| Crystal | Theory | Cell volume V [Å³] | Number of formula units Z |
|---|---|---|---|
| hexagonal antiperovskite LiBa₃N | r2SCAN | 408.8 | 2 |